Calculated properties

Within SG4, ZrNiGeSi in #31 is found to have a volume of the unit cell of 118.0 Å³ and a number of atoms in the cell of 8.
Within r2SCAN, NbV in #221 is found to have a unit cell volume of 32.10 Å³ and a number of formula units Z of 1.
Within PBEsol, Ta$_{9}$Nb$_{3}$In$_{5}$C$_{8}$ in #25 is found to have a unit cell volume of 710.5 Å³, a number of atoms in the cell of 50 and a volume per atom of 14.21 Å³.
Cs$_{2}$Gd$_{2}$SeS$_{3}$ in #156 was studied in r2SCAN+rVV10, where its volume of the unit cell equals 240.1 Å³, its number of formula units Z equals 1 and its volume per atom equals 30.01 Å³.
Within r2SCAN, YCo$_{3}$Ni$_{2}$ in #191 is found to have a unit cell volume (Z = 1) of 81.84 Å³ and a volume per atom of 13.64 Å³.
Within r2SCAN+rVV10, RbBiCl$_{3}$F in #51 is found to have a unit-cell volume (12 atoms) of 330.4 Å³ and a volume per atom of 27.53 Å³.
Within PBE+D3, rhombohedral silver bismuth selenide in #166 is found to have a conventional cell volume (hexagonal axes) of 294.3 Å³ and a number of formula units Z of 3.
Zr$_{2}$Ru$_{3}$PtSi$_{2}$Ge in #38 was studied in PET-OMat-S (machine-learned potential), where its unit cell volume equals 281.4 Å³ and its number of formula units Z equals 2.
Ce2Nd2O7 in Fd-3m was studied in r2SCAN+rVV10, where its cell volume (Z = 8) equals 1346 Å³.
La$_{3}$Mg$_{3}$Ni$_{2}$ in #12 was studied in r2SCAN, where its volume of the unit cell (16 atoms) equals 403.8 Å³.
Within r2SCAN+rVV10, Pm6ZnS4 in Cmcm is found to have a volume of the unit cell of 1098 Å³, a number of formula units Z of 4 and a volume per atom of 24.96 Å³.
Within r2SCAN, ZnBeTe2 in R3m is found to have a conventional cell volume (hexagonal axes, 12 atoms) of 307.3 Å³.
Within r2SCAN, Hf$_{3}$Zr$_{7}$TlC$_{9}$Sb in #156 is found to have a conventional cell volume of 305.3 Å³ and a number of formula units Z of 1.
Within MACE-MPA-0 (machine-learned potential), TiNi2Si2 in P4/nmm is found to have a unit cell volume (10 atoms) of 132.9 Å³ and a volume per atom of 13.29 Å³.
Mg4HgS5 in R3m was studied in r2SCAN, where its unit cell volume (hexagonal axes) equals 700.2 Å³, its number of formula units Z equals 3 and its volume per atom equals 23.34 Å³.
Within r2SCAN+rVV10, C$_{6}$H$_{3}$N$_{3}$O$_{9}$ in #4 is found to have a volume of the conventional unit cell of 426.7 Å³, a number of formula units Z of 2 and a volume per atom of 10.16 Å³.